Calculated properties

Task: estimate the r²SCAN result for La1 Y2 (C2/m, No. 12).
Answer: mean Bader charge on lanthanum atoms -0.01 e and mean Bader charge on yttrium atoms 0.11 e

Task: estimate the r²SCAN+U result for Fe5 Li6 O12 (C2, No. 5).
Answer: mean Bader charge on lithium atoms 0.90 e, mean Bader charge on iron atoms 1.93 e and mean Bader charge on oxygen atoms -1.25 e